Q: What does HSE06 give for the point defect Znᵢ in h-BN?
A: The ZPL energy for hole capture by the 0 charge state is 2.93 eV, the lattice relaxation energy for hole capture by the 0 charge state is 0.65 eV, the average phonon energy for hole capture in charge state 0 is 79 meV, the lower-bound estimate of the Huang–Rhys parameter S for hole trapping in charge state 0 is 8.2, the classical activation energy for non-radiative capture of a hole by the defect with charge 0 is 2.01 eV and the photoluminescence peak energy for radiative recombination of a valence-band hole with the defect in charge state 0 is 2.28 eV.

Task: estimate the r2SCAN with HSE06 band edges result for the point defect Ta_Te in monoclinic O9 Ta2 Te2 in P2₁/c (atomic position 4e: 0.46, 0.06, 0.83).
Answer: ZPL energy for hole capture by the 0 charge state 3.14 eV, lattice relaxation energy for hole capture by the 0 charge state 1.64 eV, average phonon energy for hole capture in charge state 0 47 meV, classical activation energy for non-radiative capture of a hole by the defect with charge 0 0.34 eV, photoluminescence peak energy for radiative recombination of a valence-band hole with the defect in charge state 0 1.50 eV and PL FWHM (300 K, hole capture, initial charge 0) 0.77 eV

Q: What does r2SCAN+rVV10 with HSE06 band edges give for the point defect Co_Zn in hexagonal ZnTe in P6₃mc?
A: The ZPL energy for hole capture by the -1 charge state is 1.36 eV, the lattice relaxation energy for hole capture by the -1 charge state is 0.15 eV, the average phonon energy for hole capture in charge state -1 is 16 meV, the lower-bound estimate of the Huang–Rhys parameter S for hole trapping in charge state -1 is 9.4, the classical activation energy for non-radiative capture of a hole by the defect with charge -1 is 2.49 eV and the photoluminescence peak energy for radiative recombination of a valence-band hole with the defect in charge state -1 is 1.21 eV.

Q: What does r2SCAN with HSE06 band edges give for the point defect Cl_O in monoclinic Hf1 Mg2 O4 in C2/m (4i position, fractional coordinates 0.45, 0, 0.21) (remark: further charges may be stable)?
A: The ZPL energy for hole capture by the 0 charge state is 4.69 eV, the lattice relaxation energy for hole capture by the 0 charge state is 1.41 eV, the average phonon energy for hole capture in charge state 0 is 60 meV, the lower-bound estimate of the Huang–Rhys parameter S for hole trapping in charge state 0 is 23.4, the classical activation energy for non-radiative capture of a hole by the defect with charge 0 is 1.91 eV and the photoluminescence peak energy for radiative recombination of a valence-band hole with the defect in charge state 0 is 3.28 eV.